DFT results

crystal & space group & case & method & remark & result \\
\hline
Cu1 S7 Si1 Y3 & P6$_3$ & hole trapped by its own lattice distortion & r2SCAN & - & trapping energy 0.10 eV; level above valence band 0.40 eV; distortion energy 0.30 eV \\
α-TiPd & - & +2.4% biaxial strain in (100), no Poisson relaxation & HSE12 & - & lowest optical phonon at the zone centre (negative if imaginary) 72.96 cm⁻¹ \\
Sc4Au2ZnGa & R-3m & - & r2SCAN & - & electrons per atom (filled shells, Sc 3d) 1.9; band centre from the Fermi level (filled shells, Sc 3d) -2.16 eV; electrons per atom (filled shells, Au 5d) 9.6; band centre from the Fermi level (filled shells, Au 5d) -5.27 eV; electrons per atom (filled shells, Zn 3d) 9.9; band centre from the Fermi level (filled shells, Zn 3d) -7.42 eV \\
P4/mmm NbIr(110) on P4/nmm SrTiN2(001) & - & - & r2SCAN+rVV10 & - & shortest distance across 2.07 Å; interface dipole 3.55 eV \\
Al4 Ca1 Zn2 & Cmmm & - & r2SCAN & - & field gradient Vzz (Ca) 0.80 ×10²¹ V/m²; field gradient's asymmetry (Ca) 0.28; quadrupole coupling size (Ca) 0.788 MHz; highest NQR line (Ca) 0.168 MHz; field gradient Vzz (Zn) -1.76 ×10²¹ V/m²; field gradient's asymmetry (Zn) 0.42 \\
amorphous Hf$_{25.7}$Nb$_{4.9}$Al$_{2.3}$O$_{67.1}$ & - & - & r2SCAN with HSE06's shift & a learned potential made the glass & calculated Tauc gap 4.379 eV; refractive index at 633 nm 2.116 \\
Cu3Au-type TiPt$_3$(111) & - & terminated by TiPt$_3$ over TiPt$_3$ & r2SCAN & - & outer atoms move out from slab middle (Ti) -0.13 Å; outer atoms move out from slab middle (Pt) 0.01 Å \\
C$_5$H$_3$CdN$_5$O$_2$ & P2$_1$/c & - & r2SCAN+rVV10 & - & elastic constant (C11) 20.2 GPa; elastic constant (C12) 16.1 GPa; elastic constant (C13) 6.5 GPa; elastic constant (C22) 37.8 GPa; elastic constant (C23) 17.9 GPa; elastic constant (C33) 29.1 GPa \\
rutile VO$_2$ & P4$_2$/mnm & shear strain of +1.12% between the [110] and [001] directions & HSE12s & - & magnetic moment 0.33 μB/atom \\
Ag1 B1 Se2 & P2$_1$ & - & r2SCAN & - & energy above hull 87 meV/atom; cohesive energy 3.62 eV/atom; density 5.07 g/cm³ \\
cristobalite-like GeSe$_2$ & I-42d & Ge-on-Se antisite (GeSe) & HSE06 & further charges may be stable & transition level above valence band (+2/0) 0.60 eV; transition level below conduction band (+2/0) 1.86 eV; transition level above valence band (0/-2) 1.71 eV; transition level below conduction band (0/-2) 0.75 eV \\
Cd3BeTe4 & Pmn21 & - & a photovoltaic cell's simulation (drift-diffusion, with HSE06's gap and AMSET on r2SCAN's bands) & - & cell efficiency under the lamp 28.4 %; fill factor under the lamp 77 %; short-circuit current per watt under the lamp 431 mA/W; open-circuit voltage under the lamp 0.86 V \\
Cr1 Mn2 O5 & P-1 & - & r2SCAN & - & calculated band gap 0.08 eV \\
Ga5 Sn1 Sr2 & Cmcm & - & r2SCAN & - & states at Fermi level with spin-orbit coupling 0.30 per eV per atom \\
Si1 Zr2 & I4/mcm & - & r2SCAN & - & bulk modulus 132 GPa \\
HfPt & Pmma & - & HSE06 & - & lowest optical phonon at the zone centre (negative if imaginary) 28.10 cm⁻¹ \\
Ag3 Au1 Ba8 & R-3m & neutral Ba vacancy (VBa) (next to 2 Ag and 1 Au), 24-atom supercell, elemental reference states & r2SCAN & - & formation energy 1.58 eV \\
Hf1 Mo1 S6 Ta1 & R3 & - & r2SCAN+rVV10 & - & formation energy -1.29 eV/atom \\
Ge2 In2 Y5 & Cmce & - & r2SCAN & - & electrons per atom (filled shells, Ge 4s) 1.4; band centre from the Fermi level (filled shells, Ge 4s) -8.32 eV; electrons per atom (filled shells, Ge 4p) 3.1; band centre from the Fermi level (filled shells, Ge 4p) -2.15 eV \\
V2CrRu3 & Cmmm & - & r2SCAN & - & interband ε2 (0.5 eV) 90; interband ε2 (0.75 eV) 62; interband ε2 (1 eV) 43; interband ε2 (1.25 eV) 42; interband ε2 (1.5 eV) 40; interband ε2 (2 eV) 37 \\
Al2 Ir1 Rh1 & P4/mmm & - & r2SCAN & - & reflectance (450 nm) 42 %; reflectance (550 nm) 44 %; reflectance (633 nm) 46 %; reflectance (650 nm) 47 % \\
Ni2 O5 P1(101) & I4$_1$/amd & terminated by a half layer of O over O and 3 Ni & r2SCAN & - & work function 5.65 eV \\
Ti3SnO & Pm-3m & (100) surface & r2SCAN & - & surface energy 1.32 J/m2 \\
Ni$_3$Se$_2$(10-11)/FeGa$_3$(001) interface & - & - & r2SCAN+rVV10 & this method failed a lab check: work of separation & work of separation 1.96 J/m² \\
ordered Hf$_{0.5}$Zr$_{0.5}$Cu & P4mm & - & HSE06 & - & lowest optical phonon at the zone centre (negative if imaginary) 126.6 cm⁻¹ \\
Ni1 Ti2 W1 & P4/mmm & neutral W vacancy (VW), 32-atom supercell & r2SCAN & - & largest shift of a host atom 0.097 Å \\
Cu2 Mo1 O5 & C2/m & - & r2SCAN+U & - & calculated band gap 1.01 eV \\
alpha-quartz SiO2 & P3221 & B on Si's site next to interstitial H & PBE0 & B_Si–H_i(-2) is lower with its parts further apart; the host may rearrange around B_Si–H_i(-2) & transition level above valence band (0/-2) 7.27 eV \\
B2 O9 S2 & C2 & pressurized to 1.5 GPa & r2SCAN+D3(BJ) & - & hole mass (harmonic mean over directions) 2.385 m_e \\
NiSnOS & P-1 & - & r2SCAN & - & elastic constant (C24) 5.5 GPa; elastic constant (C25) -0.2 GPa; elastic constant (C26) 3.7 GPa; elastic constant (C34) -4.4 GPa; elastic constant (C35) 0.6 GPa; elastic constant (C36) 3.4 GPa \\
Eu2 O12 W3 & C2/c & - & r2SCAN & - & elastic constant (C11) 135 GPa; elastic constant (C12) 30.5 GPa; elastic constant (C13) 51.1 GPa; elastic constant (C22) 116 GPa; elastic constant (C23) 52.2 GPa; elastic constant (C33) 126 GPa \\
Cu2 F8 Sb1 & C2/m & 121Sb Mössbauer parameters & r2SCAN & - & isomer shift against InSb (Sb) 9.23 mm/s; quadrupole coupling (Sb) -3.92 mm/s; field gradient Vzz (Sb) 8.94 ×10²¹ V/m²; field gradient's asymmetry (Sb) 0.30 \\